DFT results

compound & space group & case & experimental value & method & result \\
\hline
tetragonal FeMnCo$_3$Se$_4$ & #111 & - & - & r²SCAN & cell volume per atom 19.4 Å3/atom \\
cubic ZnIn2S4 & Fd-3m & - & band gap = 2.4 eV (spinel, 80 K, photoluminescence and resonant Raman) & GGA-PBE & theoretical bandgap 1.11 eV \\
cubic AlAuCoTi & #216 & - & - & r²SCAN & magnetic moment 0.00 μB/atom \\
double perovskite TaGaCa$_2$O$_6$ & - & - & - & DD-r²SCANH with spin-orbit coupling & theoretical bandgap 7.04 eV \\
cubic GaLa$_3$ & #221 & - & - & r²SCAN+rVV10 & magnetic moment 0.00 μB/atom \\
tetragonal AlCa$_2$Ge$_2$ & #127 & - & - & r²SCAN & theoretical density 3.76 g/cc; E$_{coh}$ 3.68 eV per atom; Fermi-level density of states 0.411 per eV per atom \\
rhombohedral germanium carbide (GeC) & #166 & ε_[1$\bar{1}$00] = +3%, uniaxial & - & GGA-PBEsol & lowest ω$_{opt}$(Γ) (< 0 if imaginary) 126.5 cm^-1; κ$_l$,avg (300 K) 122.0 W/m·K; κ$_L$ (⊥ c, 300 K) 129.8 W/m·K; Tr(κ$_L$)/3 at room temperature with zero isotopic mass variance 180.1 W/m·K \\
trigonal manganese fluorosilicate (MnSiF$_6$) & #163 & - & - & r²SCAN+U & cell volume per atom 11.3 Å3/atom \\
trigonal Os$_5$NiLu$_3$ & #164 & - & - & GGA-PBE & theoretical bandgap 0.00 eV \\
monoclinic USr$_2$BaO$_6$ & #7 & - & - & r²SCAN & shear elastic modulus 42 GPa; elastic modulus 110 GPa \\
YInS2 & R-3m & - & - & r²SCAN & cell volume per atom 25.8 Å3/atom \\
rhombohedral ScTlTe$_2$ & #166 & - & - & r²SCAN+rVV10 & theoretical density 6.73 g/cc; energy relative to competing phases -50 meV per atom; E$_{coh}$ 3.97 eV per atom \\
tetragonal Ga$_4$AsPSb$_2$ & #115 & [110], [001] shear strain component = +1.12% & - & GGA-PBE & average nearest-neighbor distance 2.527 Å; minimum first-shell distance around P 2.461 Å; distance from P to its farthest first-shell neighbor 2.469 Å \\
rhombohedral Al$_2$MgSe$_4$ & #166 & - & - & r²SCAN+rVV10 & formation energy per atom -1.13 eV per atom \\
orthorhombic CoFe$_4$ & #69 & (001) biaxial strain, ε = +2% & - & GGA-PBEsol & cell volume per atom 11.3 Å3/atom \\
cubic PdHgTl$_2$F$_6$ & #225 & - & - & r²SCAN & theoretical density 8.00 g/cc; E$_{coh}$ 3.08 eV per atom \\
protoenstatite (magnesium metasilicate) & - & - & density = 3.1 g/cm³ (protoenstatite, 293 K) & r²SCAN & theoretical density 3.10 g/cc; energy relative to competing phases 6 meV per atom; E$_{coh}$ 6.04 eV per atom \\
CuCr2S4 & P21/m & - & - & GGA-PBE & theoretical density 4.24 g/cc; energy relative to competing phases 201 meV per atom; E$_{coh}$ 3.87 eV per atom; Fermi-level density of states 0.41 per eV per atom \\
Heusler Ni2HfAl & Fm-3m & - & - & GGA-PBEsol & magnetic moment 0.00 μB/atom \\
trigonal AlInScN$_3$ & #156 & (0001) biaxial strain, ε = +2% & - & HSE & theoretical bandgap 2.94 eV \\
tetragonal tungsten oxydichloride (WOCl$_2$) & #141 & - & WOCl2 (monoclinic): density = 5.92 g/cm³ & r²SCAN & theoretical density 4.78 g/cc; energy relative to competing phases 128 meV per atom; E$_{coh}$ 4.70 eV per atom \\
monoclinic Co$_4$RuSi$_{10}$ & #12 & ε_[010] = +0.75%, uniaxial & - & GGA-PBE & cell volume per atom 13.2 Å3/atom \\
orthorhombic RhCaP & #62 & - & - & r²SCAN & current spin polarization (I$_{maj}$ − I$_{min}$)/(I$_{maj}$ + I$_{min}$) 0.0 % \\
tetragonal Ca$_2$LiSi$_2$ & #127 & - & - & r²SCAN & theoretical density 2.01 g/cc; energy relative to competing phases 88 meV per atom; E$_{coh}$ 3.45 eV per atom; Fermi-level density of states 0.29 per eV per atom \\